First-principles data

When GdInO3 in P63cm, no. 185 is calculated with r2SCAN, the conventional cell volume (Z = 6) is 432.0 Å³ and the volume per atom is 14.40 Å³.
We ran BEEF-vdW on CsAuF4 in Immm, no. 71 and found that its unit cell volume is 520.1 Å³ and its number of atoms in the cell is 24.
When LaAu4Sn3 in P4/mmm, no. 123 is calculated with HSE06, the unit cell volume is 190.0 Å³, the number of formula units Z is 1 and the volume per atom is 23.75 Å³.
When Ca3Pd2Sn3 in C2/m, no. 12 is calculated with PBEsol, the cell volume V is 387.8 Å³ and the number of atoms in the cell is 16.
We ran r²SCAN+rVV10 on BaTiS3 in Pm-3m, no. 221 and found that its volume of the unit cell (5 atoms) is 110.6 Å³ and its volume per atom is 22.13 Å³.
We ran r2SCAN on Ag2Au4Al in Cmmm, no. 65 and found that its volume of the conventional unit cell is 243.0 Å³, its number of atoms in the cell is 14 and its volume per atom is 17.36 Å³.
When GaAlN2 in P3m1, no. 156 is calculated with SevenNet-l3i5 (machine-learned potential), the cell volume V is 44.66 Å³ and the number of formula units Z is 1.
When Rb2AsS3 in C2/m, no. 12 is calculated with r2SCAN, the cell volume V is 829.0 Å³ and the number of formula units Z is 4.
We ran HSE06 on Be4AlPSe4 in Cmc21, no. 36 and found that its unit-cell volume is 711.6 Å³ and its number of atoms in the cell is 40.
When AgBiP2Se6 in R3, no. 146 is calculated with HSE06, the volume of the conventional unit cell (hexagonal axes, Z = 3) is 867.3 Å³ and the volume per atom is 28.91 Å³.
We ran r2SCAN on Nb in Im-3m, no. 229 and found that its conventional cell volume (2 atoms) is 36.55 Å³.
We ran PBEsol on YGaCO in R-3m, no. 166 and found that its volume of the unit cell (hexagonal axes, 24 atoms) is 322.5 Å³ and its volume per atom is 13.44 Å³.
When Ge9As2Te9 in R3m, no. 160 is calculated with r²SCAN+rVV10, the unit-cell volume (hexagonal axes, Z = 3) is 1654 Å³.
When Mn3Rh4As in Im-3m, no. 229 is calculated with r2SCAN, the volume of the conventional unit cell (Z = 2) is 223.7 Å³ and the volume per atom is 13.98 Å³.
When ZrB12 in Fm-3m, no. 225 is calculated with r²SCAN, at 300 K with vibrations, the unit cell volume (Z = 4) is 409.8 Å³.
When Hf2Co2Zn in Immm, no. 71 is calculated with PBEsol (remark: doubtful: it relaxed to a cell whose proportions differ from the given one's by over 8%), the unit cell volume (Z = 2) is 148.9 Å³.
We ran PBEsol on δ-TiCu in P4/mmm, no. 123 and found that its unit-cell volume (2 atoms) is 27.29 Å³.
When FeCo2 in C2/m is calculated with MEAM (force field), the cell volume V (12 atoms) is 136.6 Å³ and the volume per atom is 11.38 Å³.
We ran LDA on PbSnSe2 in P4/mmm, no. 123 and found that its unit cell volume is 105.6 Å³ and its number of formula units Z is 1.
We ran OFR2 on Ru2RhAl3 in Cmmm, no. 65 and found that its conventional cell volume (Z = 2) is 157.7 Å³ and its volume per atom is 13.14 Å³.
We ran MACE-MPA-0 (machine-learned potential) on Ba10LaEu in I4/mmm, no. 139 and found that its conventional cell volume is 1386 Å³ and its number of formula units Z is 2.
When SrZrTeO6 in P312, no. 149 is calculated with MACE-MPA-0 (machine-learned potential), the unit cell volume (Z = 1) is 140.2 Å³ and the volume per atom is 15.58 Å³.
We ran PBE on ordered Hf1.5Zr0.5CN in Pm, no. 6 and found that its conventional cell volume is 96.88 Å³ and its number of atoms in the cell is 8.
We ran r²SCAN+rVV10 on AgCd2GaTe4 in I-42m, no. 121 and found that its volume of the conventional unit cell is 517.4 Å³, its number of atoms in the cell is 16 and its volume per atom is 32.34 Å³.
We ran PBEsol on PbZn3S4 in P-43m, no. 215 and found that its unit-cell volume (Z = 1) is 180.0 Å³.
When α-V2O5 is calculated with r²SCAN+rVV10, the unit cell volume is 172.6 Å³ and the number of formula units Z is 2.
We ran r2SCAN on Cr3GaC in Pm-3m, no. 221 and found that its volume of the unit cell is 61.75 Å³ and its number of formula units Z is 1.
We ran AM05 on MgCd3Te3S in Cm, no. 8 and found that its unit-cell volume is 505.9 Å³ and its number of formula units Z is 2.
We ran PET-MAD-S 1.6 (machine-learned potential) on Be3NF3 in Pm-3m, no. 221 and found that its volume of the unit cell (7 atoms) is 47.91 Å³.
We ran PBE+D3(BJ) on Hf2TiS6 in C2/m, no. 12 and found that its conventional cell volume is 367.1 Å³, its number of atoms in the cell is 18 and its volume per atom is 20.39 Å³.
When CsHBrI in Pm is calculated with MS0 (remark: doubtful: it relaxed to a cell whose proportions differ from the given one's by over 8%), the unit cell volume is 183.5 Å³ and the number of atoms in the cell is 4.
When K3LiAs2O7 in C2221, no. 20 is calculated with r2SCAN, the unit-cell volume is 815.4 Å³ and the number of atoms in the cell is 52.